1. FeCo2 (space group P-3m1): r²SCAN cell parameter a 3.993 angstrom, unit-cell edge length c 4.890 angstrom
2. P6/mmm NbB2(10-11) on P63mc CdSe(0001)A: r2SCAN+rVV10 shortest film–substrate distance 2.06 angstrom, interface dipole potential step ΔV 0.26 eV
3. SrAgAl2 (space group R3m): r²SCAN Drude plasma frequency 4.73 eV, root mean square (RMS) electron velocity on the Fermi surface 7.42 ×10⁵ m/s, λ × ρ_0 17.6 ×10⁻¹⁶ Ω m², lowest Drude plasma frequency 3.97 eV, maximum plasma frequency 5.06 eV, ρ × λ (best axis) 16.6 ×10⁻¹⁶ Ω m²
4. Cu2Ru3O8 (space group C2/m), (310) face, terminated by O over RuO: r²SCAN magnetization integrated within the sphere around each topmost Ru atom 0.33 μB, magnetization integrated within the sphere around each topmost Cu atom 0.04 μB